When Rh2TaGe (I4/mmm, No. 139) is calculated with DFT-r2SCAN, the ε_2^inter(3 eV) is 23 and the ε_2^inter(5 eV) is 15.
We ran DFT-r2SCAN on Hf4ZnAl (C2/m) and found that its ε_2^inter(0.5 eV) is 24, its ε_2^inter(0.75 eV) is 19, its ε_2^inter(1 eV) is 24, its ε_2^inter(1.25 eV) is 27, its ε_2^inter(1.5 eV) is 21 and its ε_2^inter(2 eV) is 25.
We ran DFT-r2SCAN on SrNi2SnSb (P4/nmm, No. 129) and found that its ε_2^inter(3 eV) is 6.8 and its ε_2^inter(5 eV) is 6.5.
We ran DFT-r2SCAN on Mg2PdBi (Pmma) and found that its ε_2^inter(0.5 eV) is 108, its ε_2^inter(0.75 eV) is 48, its ε_2^inter(1 eV) is 34, its ε_2^inter(1.25 eV) is 23, its ε_2^inter(1.5 eV) is 15 and its ε_2^inter(2 eV) is 10.
We ran DFT-r2SCAN on Y2Zn2Te (P-6m2, No. 187) and found that its ε_2^inter(3 eV) is 9.4 and its ε_2^inter(5 eV) is 7.2.
When Ca2FePdN (P4/mmm, No. 123) is calculated with DFT-r2SCAN, the ε_2^inter(3 eV) is 8.6 and the ε_2^inter(5 eV) is 3.1.
When ScAl7 (Fm-3m, No. 225) is calculated with DFT-r2SCAN, the ε_2^inter(3 eV) is 16 and the ε_2^inter(5 eV) is 5.6.
When BaNiAs (Pnma) is calculated with r²SCAN+rVV10, the ε_2^inter(3 eV) is 6.9 and the ε_2^inter(5 eV) is 5.2.